Computed values

Li2O (space group Pnma)
functional: rigid-ion Morse (force field)
unit cell volume: 93.21 Å³
number of formula units Z: 4

Cu2SnTe3 (space group Pm)
functional: rev-vdW-DF2
unit cell volume: 309.5 Å³
number of atoms in the cell: 12

Na2Hf3Pd5 (space group P4mm)
functional: r2SCAN+rVV10
unit cell volume: 194.4 Å³
number of atoms in the cell: 10
volume per atom: 19.44 Å³

Ag2CdSnSe2S2 (space group C2)
functional: r2SCAN+rVV10
unit cell volume (16 atoms): 412.3 Å³

vanadium(III) oxyfluoride (space group Pmn2_1)
functional: PBE+U
unit cell volume (6 atoms): 68.40 Å³
volume per atom: 11.40 Å³

Ba2MgCu (space group R3m)
functional: MACE-MPA-0 (machine-learned potential)
unit cell volume (hexagonal axes, 12 atoms): 500.2 Å³
volume per atom: 41.68 Å³

Pt5Ni (space group Cmmm)
functional: PET-OMat-S (machine-learned potential)
unit cell volume (12 atoms): 178.7 Å³
volume per atom: 14.89 Å³

CaHg2Pt3O6 (space group P-3m1)
functional: r2SCAN+rVV10
unit cell volume (12 atoms): 175.0 Å³

Ge2Si3C3Sn2 (space group P3m1)
functional: rev-vdW-DF2
unit cell volume: 169.3 Å³
number of formula units Z: 1
volume per atom: 16.93 Å³

NaCdP (space group P6_3/mmc)
functional: PET-OMAD-S (machine-learned potential)
unit cell volume (6 atoms): 132.5 Å³

rubidium hexafluoronickelate(IV) (space group Fm-3m)
functional: r2SCAN+U
unit cell volume (36 atoms): 594.4 Å³

Cs3Rb2AuBi2 (space group R-3m)
functional: r2SCAN+D4
unit cell volume (hexagonal axes): 1075 Å³
number of atoms in the cell: 24

B2 ScCd (space group Pm-3m)
functional: r²SCAN
unit cell volume: 43.68 Å³
number of atoms in the cell: 2
volume per atom: 21.84 Å³

NaCl-type lithium hydride
functional: PBE+D3(BJ)
unit cell volume: 58.55 Å³
number of formula units Z: 4

BaMgAl2Ga (space group F222)
functional: r²SCAN
unit cell volume: 495.6 Å³
number of formula units Z: 4

KCaVO4 (space group P21/c)
functional: HSE06
unit cell volume (Z = 4): 511.8 Å³

Zn3CoN (space group P4/mmm)
functional: GGA-PBEsol
unit cell volume: 61.47 Å³
number of formula units Z: 1

Na3CrGe12Te16 (space group R3m)
functional: r²SCAN
unit cell volume (hexagonal axes, Z = 3): 2739 Å³

rock-salt ZnTe (space group Fm-3m)
functional: PET-MAD-S 1.6 (machine-learned potential)
unit cell volume: 188.4 Å³
number of atoms in the cell: 8
volume per atom: 23.55 Å³

Be2Ge (space group Fm-3m)
functional: HSE06
unit cell volume: 153.7 Å³
number of atoms in the cell: 12

GeSiCSn (space group R3m)
functional: rev-vdW-DF2
unit cell volume (hexagonal axes, Z = 6): 440.6 Å³

LaGa3O6 (space group C2/c)
functional: r²SCAN
unit cell volume (Z = 4): 484.4 Å³

Nb2CSi (space group R-3m)
functional: PET-OMat-S (machine-learned potential)
unit cell volume (hexagonal axes, 12 atoms): 172.8 Å³

chalcopyrite BeSiP2
functional: r²SCAN
unit cell volume: 267.0 Å³
number of atoms in the cell: 16